With PET-OMat-S (machine-learned potential), we obtain for the zinc lead mercury sulfide ZnPb₂HgS₄ (P4̄2m) a lowest optical phonon at the zone centre (negative if imaginary) of 30.66 cm⁻¹.
With r2SCAN shifted to the HSE06 gap, we obtain for kurgantaite (SrCaB₅O₉Cl·H₂O) a refractive index at 589 nm (at 36° from b) of 1.64, a refractive index at 589 nm (at 40° from c) of 1.65 and a refractive index at 589 nm (at 22° from a) of 1.68.